First-principles data

hybrid DFT (HSE06) gives K₂NaInAs₂ [Ibam] a computed lowest direct bandgap of 1.32 eV, a volumetric mass density of 3.42 g/cm³ and an energy above the convex hull of competing phases of -48 meV/atom. Experiment gives K2NaInAs2 (orthorhombic) a density of 3.461 g/cm³ (calculated from X-ray cell). hybrid DFT (HSE06) gives AgAlSnSe₄ [I-4] a formation energy of -0.6 eV per atom. DFT (r2SCAN) gives Nd4Mg3Co2 [P2/m] an average volume per atom of 26 Å^3/atom. PBEsol+U gives Ca₂HfTiO₆ [I4/m] (+2.4% uniaxial strain along [100]) a strain energy Es of 4.534 meV/atom and a uniaxial stress σ (positive in tension) of 5.005 GPa. r2SCAN+SOC gives Bi₃ScO₇ [C222₁] (remark: The undoped crystal's own electrons and holes change the coefficient by 10 μV/K or more up to 10²⁰ per cm³ at 300 K, up to 10²¹ at 600 K and up to 10²¹ at 900 K, and the second set's often at heavier doping and lower temperature too. Those values, of which some even have their sign reversed, hang on the overlap, and on giving electrons and holes the same relaxation time. r2SCAN can close a real gap. HSE06 gives these bands a gap of 0.12 eV) an intrinsic σ/τ at 300 K of 5.6 ×10¹⁸ per Ω m s, an intrinsic σ/τ at 600 K of 10 ×10¹⁸ per Ω m s and an intrinsic σ/τ at 900 K of 15 ×10¹⁸ per Ω m s. DFT (r2SCAN) predicts that Nb8V2Re4O7 [P4/mmm] has a volumetric mass density of 10.33 g/cm³, an energy above the convex hull of competing phases of 59 meV/atom, a cohesion energy of 6.83 eV per atom and a D(EF) of 0.37 per eV per atom. DFT (r2SCAN) gives La₃Ru₄Ge₄ [I-43m] a real dielectric function ε1(633 nm) of 8.9 and a dielectric loss factor ε″ at 633 nm wavelength of 22. DFT (r2SCAN) gives Cu₅GaGe [Cmcm] an absorption cross section per particle volume (C_abs/V) for a small sphere immersed in water, 400 to 700 nm of 19 μm²/μm³ and an absorption cross section per particle volume (C_abs/V) for a small sphere immersed in water, 700 to 1350 nm of 4.0 μm²/μm³.